At the r²SCAN+rVV10 shifted to the HSE06 gap level, monoclinic PaLiNaSe<sub>3</sub> (P2<sub>1</sub>/m, monoclinic) shows a n(0) of 2.32, an optical permittivity ε<sub>opt</sub> of 5.38, a refractive index at a wavelength of 589 nm of 2.55, a birefringence in the long-wavelength limit of 0.137, a birefringence at 589 nm of 0.257 and a direct absorption onset at α = 1 μm⁻¹ of 2.13 eV.
Experiment gives Y2O3 (Ia-3) a formation enthalpy of -1906.7 kJ/mol. At the r2SCAN level, A-type Y2O3 (P-3m1) shows a formation enthalpy of -3.88 eV per atom.
According to r²SCAN with HSE06 band edges, P replacing S (P<sub>S</sub>) in chalcopyrite silver thioaluminate (I-42d, tetragonal) (growth conditions most conducive to defect formation) has a ΔH<sub>f</sub> (E<sub>F</sub> = E<sub>VBM</sub> + E<sub>g</sub>/2) of 1.15 eV.
At the r2SCAN level, cubic caesium aluminate (Fd-3m, cubic) shows a mean Bader effective charge Q<sub>B</sub> of Cs of 0.83 e, a mean Bader effective charge Q<sub>B</sub> of Al of 2.57 e and a mean Bader effective charge Q<sub>B</sub> of O of -1.70 e.
At the HSE06 level, tetragonal KOF (I4mm, tetragonal) shows a calculated smallest valence-to-conduction band separation at the same k-point of 5.23 eV.
According to r2SCAN, monoclinic lutetium molybdate (C2/c, monoclinic) has a bulk modulus B<sub>0</sub> of 85 GPa.
According to r²SCAN+rVV10, monoclinic Sn<sub>3</sub>SeS<sub>2</sub> (C2/c, monoclinic) has an average Bader volume of Sn of 22.5 Å^3, an average Bader volume of Se of 29.2 Å^3 and an average Bader volume of S of 26.6 Å^3.
At the r2SCAN level, monoclinic Ga<sub>6</sub>AgPd<sub>2</sub> (C2/m, monoclinic) shows an unscreened Drude plasma frequency ħω_p of 5.83 eV, a lowest bare plasma energy over all polarisations of 5.61 eV, a ħω of the lowest plasmon of 13.49 eV, a Q<sub>LSP</sub> (−ε′/ε″) at 633 nm of 0.09, a fraction of incident sunlight absorbed by an opaque specimen of 34 % and a fraction of daylight transmitted by a 10-nm-thick film of 14 %.